Simulation summary

At the r²SCAN+rVV10 level, SrPmAgTe3 (P21/m, #11) shows a Bader partial charge averaged over Ag sites of 0.03 e, a Bader partial charge averaged over Sr sites of 1.50 e, a Bader partial charge averaged over Pm sites of 1.75 e and a Bader partial charge averaged over Te sites of -1.09 e. At the r²SCAN level, Y(SeO3)F (P21/c) shows an EFG Vzz (Y) of -3.96 ×10²¹ V/m², an EFG asymmetry (Y) of 0.83, an EFG Vzz (Se) of -36.3 ×10²¹ V/m², an EFG asymmetry (Se) of 0.19, an EFG Vzz (F) of 3.47 ×10²¹ V/m² and an EFG asymmetry (F) of 0.54. At the r²SCAN level, Lu3RuO7 (Amm2) shows an average vibrational frequency of the lutetium atoms of 126 1/cm, an average vibrational frequency of the ruthenium atoms of 276 1/cm and an average vibrational frequency of the oxygen atoms of 428 1/cm. At the r²SCAN level, Li4AgAu3Te4 (C2/m, #12) (remark: doubtful: it relaxed to a cell whose proportions differ from the given one's by over 8%) shows a min. optical phonon freq. at Γ (imag. as negative) of -25.75 1/cm, an average high-frequency dielectric constant of 6.779 and a mean long-wavelength refractive index of 2.604. According to r²SCAN, Ca3Cu2Ge4 (C2/m, #12) has a real permittivity ε′ at 633 nm of 6.2 and an imaginary relative permittivity (2nk) at 633 nm of 11. According to r²SCAN, high-temperature monoclinic BiPO4 (temperature: 600 K) has a median heat-carrier MFP of 6.3 nm, a median vg (heat carriers) of 2.3 km s⁻¹ and a median phonon scattering time for heat-carrying modes of 2.9 ps. At the r²SCAN+U level, LiZn2Mn3O8 (C2/m, #12) shows an effective mass of electrons at an angle of 2° to the normal of the ab plane of 0.59 m_e, an electron effective mass in a direction tilted 2 degrees from the a axis of 0.70 m_e and a conduction-band effective mass along b of 0.84 m_e. At the HSE level, CaY2In9 (P4/mmm) shows a density of states N(E) averaged over approximately EF ± 0.4 eV of 0.401 states/eV per atom. At the r²SCAN+rVV10 level, Cs2HgPdCl6 (I4/mmm, #139) shows a vibrational free energy at 50 K of 21 meV atom⁻¹, a vibrational free energy at 100 K of 13 meV atom⁻¹, a vibrational free energy at 200 K of -17 meV atom⁻¹, a vibrational free energy at 298 K of -58 meV atom⁻¹, a vibrational free energy at 600 K of -228 meV atom⁻¹ and a vibrational free energy at 1000 K of -512 meV atom⁻¹. According to r²SCAN, Ba3Ni4Ge4 (Immm, #71) has an interband ε2 at 0.5 eV of 55, an interband ε2 at 0.75 eV of 40, an interband ε2 at 1 eV of 37, an interband ε2 at 1.25 eV of 18, an interband ε2 at 1.5 eV of 17 and an interband ε2 at 2 eV of 12. According to r²SCAN+rVV10, Cmcm ZrGe2(010) on Fd-3m TiW(110) [bcc (110)] has an ideal work of separation of 4.06 J/m^2, a shortest interatomic distance across the interface of 2.52 Å and a contact potential across the interface of 0.66 eV. At the r²SCAN level, Fe13Si2 (P-1, #2) shows a D_calc of 7.51 g/cm^3, an energy relative to competing phases of 11 meV atom⁻¹, a cohesive energy per atom of 4.79 eV atom⁻¹ and an electronic DOS g(EF) of 0.52 per eV per atom.